Computed values

crystal & space group & system & theory & result \\
\hline
SrCo2V2O8 & I41cd & - & r²SCAN+U & elastic modulus c$_{11}$ 157 GPa; elastic modulus c$_{12}$ 67.3 GPa; elastic modulus c$_{13}$ 63.9 GPa; elastic modulus c$_{33}$ 143 GPa; elastic modulus c$_{44}$ 48.2 GPa; elastic modulus c$_{66}$ 43.3 GPa \\
ordered LaTe$_{0.2}$S$_{0.8}$ & Immm & - & r²SCAN+rVV10 & volume-specific absorption cross-section σ$_{abs}$/V of a small sphere in H₂O (400–700 nm) 38 μm²/μm³; volume-specific absorption cross-section σ$_{abs}$/V of a small sphere in H₂O (700–1350 nm) 15 μm²/μm³ \\
B$_2$Li$_2$Se$_5$ & C2/c & - & HSE06 & calculated smallest valence-to-conduction band separation at the same k-point 2.70 eV; calculated E$_g$^SOC 2.46 eV \\
Cu2CdIn2Se5 & Cm & - & HSE06 & calculated smallest valence-to-conduction band gap at the same k-point 0.622 eV \\
AlGe$_2$La$_3$ & Pnma & - & r²SCAN & calculated E$_{gap}$ 0.00 eV \\
monolayer PbI2 on Mo(111) & - & - & r²SCAN+rVV10 & rigid work of separation 0.755 J/m²; height of the monolayer above the substrate surface 2.01 angstrom; work function Φ of the contact 4.14 eV; vacuum level change (sheet-covered minus bare surface) -0.438 eV \\
BiEuNa$_3$Sb$_2$Sr$_2$ & Amm2 & - & r²SCAN+rVV10 & magnitude of m$_s$(Eu) with SOC 6.93 μB; total spin moment (SOC included) 6.98 μB per formula unit \\
C15 LaCo2 & Fd-3m & - & MACE-MPA-0 (machine-learned potential) & lowest optical-branch frequency at the BZ center (negative for an imaginary mode) 63.34 cm^-1 \\
P42/mnm IrO2(100) on I-42d SiO2(101) & - & - & r²SCAN+rVV10 & closest atomic contact across the interface 1.63 angstrom \\
quadruple perovskite DyCu3Fe4O12 & Im-3 & - & r²SCAN & Néel temperature excluding 4f moments 607 K; mean-field ordering temperature excluding 4f moments 841 K; Weiss temperature neglecting the 4f magnetic moments -880 K; magnon bandwidth 100 meV; spin-wave velocity along the fastest direction 31 km/s \\
AlNaP$_2$Se$_6$ & C2 & - & r²SCAN+D3(BJ) & E$_f$ -0.60 eV/atom \\
B2 FeRh & Pm$\bar{3}$m & - & r²SCAN & incompressibility 215 GPa \\
In$_4$IrPdY$_2$ & Amm2 & - & r²SCAN & In 5s electron count per atom (filled states) 1.1; mean energy of the filled indium 5s states measured from the Fermi level -6.08 eV; In 5p electron count per atom (filled states) 2.2; mean energy of the filled indium 5p states measured from the Fermi level -2.91 eV \\
MnS$_3$Sn & Pnma & - & r²SCAN+rVV10 & average second-order on-site IFC of Mn atoms 175 N/m; average second-order on-site IFC of Sn atoms 82 N/m; average second-order on-site IFC of S atoms 108 N/m \\
BaBiO$_6$Sb & P312 & - & DD-r²SCANH & calculated smallest valence-to-conduction band gap at the same k-point 4.338 eV \\
CaF$_6$NiTl$_2$ & Fm$\bar{3}$m & - & r²SCAN+U & energy above the convex hull 13 meV per atom; mass density 6.70 g/cm^3; SOC-corrected formation energy -2.699 eV/atom \\
BaAu5Ga2 & Immm & - & r²SCAN & mass density 12.3 g/cm^3 \\
Ir$_6$TaW & P4/mmm & - & r²SCAN & E$_f$ -0.53 eV/atom \\
K3InSb2 & Ibam & - & r²SCAN+rVV10 & main component V$_{zz}$ of the EFG tensor at In 1.16 ×10²¹ V/m²; indium electric field gradient (EFG) asymmetry parameter 0.38; magnitude of e²qQ/h at the In site 21.7 MHz; highest In NQR frequency 3.58 MHz; main component V$_{zz}$ of the EFG tensor at Sb -25.4 ×10²¹ V/m²; antimony electric field gradient (EFG) asymmetry parameter 0.14 \\
HoO$_4$V & I4$_1$/amd & - & r²SCAN+rVV10 & mass density 5.96 g/cm^3; decomposition energy (negative if stable) -188 meV per atom \\
Al$_2$GeTe$_4$ & I$\bar{4}$ & p-type conduction & HSE06 + SOC & peak thermoelectric power factor per relaxation time at 300 K 18 ×10¹⁰ W/(m K² s); peak thermoelectric power factor per relaxation time at 600 K 38 ×10¹⁰ W/(m K² s); peak thermoelectric power factor per relaxation time at 900 K 54 ×10¹⁰ W/(m K² s) \\
ScCr6Ge6 & Amm2 & - & r²SCAN & Sc 3d electron count per atom (filled states) 1.9; mean energy of the filled scandium 3d states measured from the Fermi level -2.33 eV; Cr 3d electron count per atom (filled states) 5.1; mean energy of the filled chromium 3d states measured from the Fermi level -2.38 eV; Ge 4s electron count per atom (filled states) 1.4; mean energy of the filled germanium 4s states measured from the Fermi level -9.08 eV \\
Ce$_2$Rh$_2$Tl & P4/mbm & - & r²SCAN & E$_f$ -0.73 eV/atom \\
hexagonal CdSe (10$\bar{1}$0) on tetragonal HgCdTe$_2$ (100) [zincblende (110)] & - & - & r²SCAN+rVV10 & work of separation W$_{sep}$ 0.261 J/m²; closest atomic contact across the interface 2.80 angstrom; interface dipole barrier 0.466 eV \\